Q: What does DFT (r2SCAN) give for Zn4Pd4Ba3 (I-43m)?
A: The unscreened plasma energy of free electrons is 3.26 eV, the lowest plasmon is 9.08 eV, the sunlight absorbed by an opaque piece is 43 %, the daylight through a 10 nm film is 37 % and the mean interband ε2 from 800 to 2500 nm is 31.

Task: estimate the r²SCAN+rVV10 with HSE06 band edges result for a substitutional potassium impurity at the barium site in Ba6Te3SeS2 (C2/m) (8j site at (0.25, 0.33, 0.73)) (remark: further charges may be stable).
Answer: emission width at 300 K (electron capture at charge 0) 0.31 eV

Q: What does DFT (r2SCAN) give for Pd4LaSr3 (P4/mmm)?
A: The mean Bader basin volume (Sr) is 19.5 Å³, the mean Bader basin volume (La) is 21.5 Å³ and the mean Bader basin volume (Pd) is 30.9 Å³.

Task: estimate the DFT (r2SCAN) result for Ag3RbCs4F12 (I4/mmm).
Answer: nearest neighbours (Ag–F) 1.99 Å, nearest neighbours (Rb–F) 2.54 Å and nearest neighbours (Cs–F) 3.23 Å

Task: estimate the PET-OMat-S (machine-learned potential) result for CdPdPt (C2/m).
Answer: shear modulus (Hill average) 43.68 GPa, Young's modulus (Hill average) 119.2 GPa, Poisson's ratio (Hill average) 0.364, longitudinal speed of sound in a polycrystal 3.872 km/s, transverse speed of sound in a polycrystal 1.791 km/s and elastic Debye temperature 234.4 K

Task: estimate the r²SCAN with HSE06 band edges result for Al on Hf's site in Ca2Al2Hf2O9 (Pbcn).
Answer: transition level above valence band (0/-1) 1.74 eV and transition level below conduction band (0/-1) 5.10 eV

Q: What does r²SCAN with spin–orbit coupling give for MgIrAsO6 (P-31c)?
A: The orbital moments (spins along c, Ir) is 0.133 μB and the orbital moments (spins along [1 −1 0], Ir) is 0.239 μB.

Q: What does BLYP give for Ti4MgCaO10 (Amm2) (uniaxial [001] strain of -0.5%)?
A: The calculated smallest direct gap is 2.928 eV.